Computed values

Within r2SCAN+rVV10, Ge8Hf4Nb4Sb4Te4Tl in Cmmm, no. 65 is found to have a conventional cell volume (Z = 2) of 1102 Å³. Within r²SCAN, Pb2HfSnO6 in I4mm is found to have a conventional cell volume of 278.5 Å³ and a number of atoms in the cell of 20. CoMoTi3V3 in R-3, no. 148 was studied in PBEsol, where its conventional cell volume (hexagonal axes) equals 671.7 Å³ and its number of atoms in the cell equals 48. Within r2SCAN+rVV10, Al4As8GeHg2Si in C2, no. 5 is found to have a conventional cell volume (32 atoms) of 749.4 Å³. Li5Mg in P-62m, no. 189 was studied in SevenNet-0 (machine-learned potential), where its conventional cell volume (Z = 1) equals 119.6 Å³ and its volume per atom equals 19.93 Å³. Within BLYP, Hg3MgO4 in P3m1, no. 156 is found to have a conventional cell volume of 140.4 Å³ and a number of formula units Z of 1. SSeSi in I212121, no. 24 was studied in PBEsol, where its conventional cell volume (12 atoms) equals 283.1 Å³. Within r²SCAN, CsMoO4Tl in I-4, no. 82 is found to have a conventional cell volume of 352.4 Å³ and a number of atoms in the cell of 14. Within SevenNet-l3i5 (machine-learned potential), N6Ti5Zr in C2/m, no. 12 is found to have a conventional cell volume (Z = 2) of 241.1 Å³. Within SevenNet-0 (machine-learned potential), Li2Na2OSe in R3m, no. 160 is found to have a conventional cell volume (hexagonal axes, 18 atoms) of 309.8 Å³. F3Tl in Pnma, no. 62 was studied in PBEsol, where its conventional cell volume equals 201.2 Å³ and its number of atoms in the cell equals 16. Within r²SCAN, Cs2KNaSe2 in P4mm, no. 99 is found to have a conventional cell volume of 243.1 Å³ and a number of atoms in the cell of 6. InPd2Pt in P4/mmm, no. 123 was studied in LDA, where its conventional cell volume (Z = 1) equals 61.14 Å³. CdHg2S6Zn3 in Cm, no. 8 was studied in SevenNet-l3i5+D3(BJ) (machine-learned potential), where its conventional cell volume equals 539.5 Å³ and its number of atoms in the cell equals 24. Within PET-OMat-S (machine-learned potential), Al4As2PSb in P-42m, no. 111 is found to have a conventional cell volume of 195.2 Å³ and a number of formula units Z of 1. Mg4GaSn in P4/mmm was studied in SevenNet-l3i5 (machine-learned potential), where its conventional cell volume (6 atoms) equals 147.8 Å³.